DFT (r2SCAN) gives Pd4SiP (Pnma) a Pd 4d partial density of states at the Fermi level per eV per Pd atom of 0.25, a Si 3p partial density of states at the Fermi level per eV per Si atom of 0.24 and a P 3p partial density of states at the Fermi level per eV per P atom of 0.53. DFT (r2SCAN) predicts that Mg2Hf3Ag2 (Cmmm) has a Hf 5d partial density of states at the Fermi level per eV per Hf atom of 1.05 and an Ag 4d partial density of states at the Fermi level per eV per Ag atom of 0.039.